Q: What does r²SCAN give for LaY3B24 (Pmmm)?
A: The absorption cross section per particle volume (C_abs/V) for a small sphere immersed in water, 400 to 700 nm is 10 μm²/μm³ and the absorption cross section per particle volume (C_abs/V) for a small sphere immersed in water, 700 to 1350 nm is 26 μm²/μm³.

Task: estimate the r²SCAN result for HfNb2C3 (Immm).
Answer: absorption cross section per particle volume (C_abs/V) for a small sphere immersed in water, 400 to 700 nm 16 μm²/μm³ and absorption cross section per particle volume (C_abs/V) for a small sphere immersed in water, 700 to 1350 nm 9.0 μm²/μm³